## rhombohedral BiTe3Y (R-3m), temperature: 600, bands: hse06, carriers: holes, doping: 19
AMSET without the carriers' screening of phonons (r2SCAN's bands fitted to HSE06's, without spin-orbit coupling) results
AMSET hole drift mobility at T = 600 K: 4 cm²/Vs
hole drift mobility along the second-best axis at T = 600 K from AMSET: 6 cm²/Vs
fraction of hole scattering due to polar phonons in the pure crystal at 600 K: 92 %
Fröhlich scattering rate for holes in the pristine material at 600 K: 257.7 per ps
hole mobility at p = 10¹⁹ cm⁻³ and 600 K (AMSET): 4 cm²/Vs
electrical conductivity σ computed with AMSET for 10¹⁹ cm⁻³ hole doping at 600 K: 7 S/cm

## monoclinic BaP2Si (C2/c)
AMSET without the carriers' screening of phonons (r2SCAN's bands fitted to HSE06's, with spin-orbit coupling) results
AMSET hole drift mobility at T = 600 K: 1 cm²/Vs
(S²σ)_max for hole doping (AMSET, T = 600 K): 5.0 μW/(cm K²)
thermoelectric power from AMSET for 10¹⁹ holes/cm³ at 600 K: 556 μV/K
ZT_max (p-type, T = 600 K, κ_ph assumed): 0.26
hole drift mobility along the second-best axis at T = 600 K from AMSET: 2 cm²/Vs
Fröhlich scattering rate for holes in the pristine material at 600 K: 547.5 per ps

## tetragonal Ga2GeSe (I-42d)
AMSET without the carriers' screening of phonons (r2SCAN's bands fitted to HSE06's, with spin-orbit coupling) results
AMSET hole drift mobility at T = 600 K: 40 cm²/Vs
(S²σ)_max for hole doping (AMSET, T = 600 K): 45.2 μW/(cm K²)
thermoelectric power from AMSET for 10¹⁹ holes/cm³ at 600 K: 445 μV/K
ZT_max (p-type, T = 600 K, κ_ph assumed): 1.14
hole drift mobility along the second-best axis at T = 600 K from AMSET: 40 cm²/Vs
Fröhlich scattering rate for holes in the pristine material at 600 K: 60.6 per ps

## tetragonal Al2PSb (I-42d)
AMSET without the carriers' screening of phonons (r2SCAN's bands fitted to HSE06's, with spin-orbit coupling) results
AMSET hole drift mobility at T = 600 K: 51 cm²/Vs
(S²σ)_max for hole doping (AMSET, T = 600 K): 32.5 μW/(cm K²)
thermoelectric power from AMSET for 10¹⁹ holes/cm³ at 600 K: 414 μV/K
ZT_max (p-type, T = 600 K, κ_ph assumed): 0.87
hole drift mobility along the second-best axis at T = 600 K from AMSET: 47 cm²/Vs
Fröhlich scattering rate for holes in the pristine material at 600 K: 41.5 per ps